DFT results

1. KPaSe2S in P4/mmm, no. 123: r2SCAN+rVV10 field gradient Vzz (K) -0.144 ×10²¹ V/m², field gradient's asymmetry (K) 0.00, quadrupole coupling size (K) 0.210 MHz, highest NQR line (K) 0.105 MHz, field gradient Vzz (Pa) -12.3 ×10²¹ V/m², field gradient's asymmetry (Pa) 0.00